H7 Hf4 O1 [#215] by GGA-PBE → cell volume V 110.0 Å³, number of formula units Z 1
Te3As4 [R-3m] by rev-vdW-DF2 → cell volume V (hexagonal axes) 545.3 Å³, number of formula units Z 3
Ca2 Fe1 La1 Mn2 O9 [#165] by r²SCAN+U → cell volume V 330.0 Å³, number of atoms in the cell 30
Er2 O7 Pt2 [#227] by r²SCAN → cell volume V 1037 Å³, number of atoms in the cell 88
rutile ZnF2 by PET-OMat-S (machine-learned potential) → cell volume V 73.37 Å³, number of formula units Z 2
Ag2 Bi2 Ca2 Ge2 H2 O2 Se7 [#11] by r²SCAN+rVV10 → cell volume V 783.2 Å³, number of formula units Z 2
theta-TaN by LAK → cell volume V (Z = 1) 22.14 Å³
Sr4PdGa3 [Pmm2] by r²SCAN → cell volume V 242.7 Å³, number of formula units Z 1